DFT results

crystal & symmetry & method & result \\
\hline
Ba3CuTa2O9 & C2/m & r2SCAN & electron effective mass along b 3.2 m_e; electron effective mass along a direction 20° from [101̄] 3.8 m_e \\
CaZrS₃O₁₂ & R3c, No. 161 & r2SCAN & in-plane (ab) electron effective mass 5.5 m_e; electron mass parallel to the c-axis 4.1 m_e \\
Th2NBr3 & C2/m & r2SCAN+rVV10 & effective electron mass at 23° to the ab-plane normal 1.7 m_e; electron effective mass along b 3.3 m_e; me* along [101̄] 10 m_e \\
AmSbO₄ & P2₁/c, No. 14 & r2SCAN & electron effective mass along b 3.3 m_e; electron effective mass along a direction 5° from [101] 3.8 m_e; electron effective mass along a direction 4° from [101̄] 7.2 m_e \\